DFT results

InGa (space group Cmmm)
functional: DFT-PBEsol
unit cell volume: 86.95 Å³
number of formula units Z: 2
volume per atom: 21.74 Å³

AgCu2Sn (space group Cmcm)
functional: DFT-r2SCAN
unit cell volume: 251.2 Å³
number of atoms in the cell: 16

CaRh3B2 (space group P6/mmm)
functional: DFT-PBE
unit cell volume (6 atoms): 79.32 Å³
volume per atom: 13.22 Å³

WP2 (space group Cmc21)
functional: DFT-PBE
unit cell volume (Z = 4): 178.4 Å³

Ag2HgBr4 (space group I-4)
functional: PBEsol0
unit cell volume: 430.7 Å³
number of atoms in the cell: 14

TiCo5S6 (space group P-31m)
functional: PET-OMat-S (machine-learned potential)
unit cell volume: 157.9 Å³
number of formula units Z: 1

TiNb2B4 (space group Immm)
functional: LAK
unit cell volume: 145.8 Å³
number of atoms in the cell: 14
volume per atom: 10.41 Å³

Li2HgGeSe4 (space group Pmn21)
functional: r2SCAN+rVV10
unit cell volume (Z = 2): 389.9 Å³
volume per atom: 24.37 Å³